Computed values

r²SCAN predicts that Ti$_5$P$_3$O (P6$_3$/mcm, #193) has a Fermi-level density of states of 0.41 per eV per atom. MS2 gives rhombohedral Sb (R-3m) a longitudinal wave velocity v$_l$ of 3.71 km s⁻¹, a shear wave velocity of 2.22 km s⁻¹ and a Debye temperature (Θ$_D$) of 224 K. In the lab, it shows a longitudinal speed of sound of 3140 m/s (α-As type), a transverse speed of sound of 1.73 km/s (293 K) and a Debye temperature of 200 K (rhombohedral, 298 K, calorimetric). r²SCAN gives Mg$_3$ZnIn (C2/m, #12) a Fermi-level density of states of 0.33 per eV per atom. SevenNet-0+D3(BJ) (machine-learned potential) gives In$_3$Al$_2$P$_2$Sb$_3$ (R3m, #160) (lattice parameters set to In$_3$Al$_2$As$_2$Sb$_3$ values) a min. optical phonon freq. at Γ (imag. as negative) of 21.01 cm^-1. r²SCAN gives YCuSnSe$_3$ (P2$_1$/m, #11) a root-mean-square displacement of Y along one axis at 298 K of 0.111 angstrom, a root-mean-square displacement of Cu along one axis at 298 K of 0.148 angstrom and a root-mean-square displacement of Se along one axis at 298 K of 0.114 angstrom. r2SCAN + spin-orbit coupling predicts that Rb2O2H2SeCl4 (Cmc21) has an E$_g$ (r2SCAN+SOC) of 3.11 eV. r²SCAN gives the (201) surface plane of HoYO$_2$(O$_2$) (Cm, #8) an E$_{surf}$ of 1.1 J/m². r²SCAN predicts that Pb$_3$Sn$_2$Se$_2$Te$_3$ (R3m, #160) has a volume per atom of 32 Å³/atom.